Calculated properties

r²SCAN run on Rh3Al2Pt22 [#1], pair in the far arrangement finished: shortest Al–Al distance = 4.793 Å